First-principles data

With r²SCAN, we obtain for Ca3GaAl3 [C2/m, monoclinic] a shear modulus of elasticity of 26.9 GPa, an E of 67.3 GPa, a Poisson ratio of 0.25, a volumetric mass density of 2.53 g/cm³, a bulk modulus under hydrostatic loading of 44.3 GPa and a universal anisotropy of 0.68. Calculations on InCrO4 [Cmcm, orthorhombic] with r²SCAN+U yield a shear modulus of elasticity of 41 GPa and an E of 105 GPa. Calculations on Sc4ZnS2 [Cmcm, orthorhombic] with r²SCAN yield a shear modulus of elasticity of 46 GPa and an E of 117 GPa. Calculations on Co15Ge4Si26 [C2/m, monoclinic] with r²SCAN yield a shear modulus of elasticity of 73 GPa and an E of 195 GPa. Calculations on Sr2IrSbN [P4/mmm, tetragonal] with r²SCAN+rVV10 yield a shear modulus of elasticity of 31.3 GPa, an E of 81.9 GPa, a Poisson ratio of 0.31, a volumetric mass density of 6.93 g/cm³, a bulk modulus under hydrostatic loading of 58.0 GPa and a universal anisotropy of 5.0. Calculations on Sc2Rh4ZnSn [R-3m, rhombohedral] with r²SCAN yield a shear modulus of elasticity of 83.4 GPa, an E of 215 GPa, a Poisson ratio of 0.29, a volumetric mass density of 9.16 g/cm³, a bulk modulus under hydrostatic loading of 172 GPa and a universal anisotropy of 0.08. Calculations on LaAg(SO4)2 [P-3m1, trigonal] with r²SCAN yield a shear modulus of elasticity of 10.8 GPa, an E of 30.8 GPa, a Poisson ratio of 0.42, a volumetric mass density of 4.04 g/cm³, a bulk modulus under hydrostatic loading of 63.2 GPa and a universal anisotropy of 2.9. With r²SCAN, we obtain for Ca3RuO6 [R-3, rhombohedral] a shear modulus of elasticity of 45 GPa and an E of 119 GPa.